Computed values

| Crystal | Space group | Method | Remark | ΔH_mix relative to BeZnI4 (I222) and BeZnBr4 (I222) [meV per atom] |
|---|---|---|---|---|
| BeZnI2Br2 | C2 | DFT-LDA | doubtful: it includes the strain energy of another functional's geometry | 6.651 |